KCaBi (space group P4/nmm); HSE06 hybrid DFT; calculated lowest direct bandgap: 1.64 eV; calculated E<sub>g</sub> (with SOC): 1.19 eV
CoSc(BO3)2 (space group R32); HSE06 hybrid DFT; calculated lowest direct bandgap: 3.99 eV
CaMg<sub>2</sub>Al<sub>2</sub>N<sub>4</sub> (space group P4/m); GGA-PBE; calculated lowest direct bandgap: 2.51 eV
Eu2ScTaO6 (space group P21/c); GGA-PBE; calculated lowest direct bandgap: 0.20 eV
LiBeB<sub>3</sub>N<sub>4</sub> (space group P-6m2); r²SCANh; calculated lowest direct bandgap: 4.91 eV; theoretical density: 2.03 g/cm^3; energy above the lowest-energy combination of other phases: 44 meV per atom
Pb<sub>2</sub>HgCdF<sub>8</sub> (space group P4/mmm); r2SCAN meta-GGA; calculated lowest direct bandgap: 2.83 eV
PbHgF<sub>6</sub> (space group R-3); HSE06 hybrid DFT; calculated lowest direct bandgap: 3.08 eV
SrScCl<sub>5</sub> (space group P-1); r2SCAN meta-GGA; calculated lowest direct bandgap: 4.09 eV
Na<sub>2</sub>CdGeO<sub>4</sub> (space group I-4); HSE06 hybrid DFT; calculated lowest direct bandgap: 3.99 eV
OsSiS (space group Pmn2<sub>1</sub>); r2SCAN meta-GGA; calculated lowest direct bandgap: 1.10 eV
spinel Y2CdTe4 (space group Fd-3m); HSE06 hybrid DFT; calculated lowest direct bandgap: 0.70 eV
TlYS<sub>2</sub> (space group R-3m); HSE06 hybrid DFT; calculated lowest direct bandgap: 3.25 eV
TeOF<sub>2</sub> (space group P4<sub>1</sub>); r²SCAN+rVV10; calculated lowest direct bandgap: 4.86 eV
tetragonal TlReO<sub>4</sub>; HSE06 hybrid DFT; calculated lowest direct bandgap: 3.82 eV
Nd2(O2)3 (space group R-3c); HSE06 hybrid DFT (remark: 4f levels left out); calculated lowest direct bandgap: 5.75 eV
Ge<sub>2</sub>SiH (space group P-1); HSE06 hybrid DFT; calculated lowest direct bandgap: 1.16 eV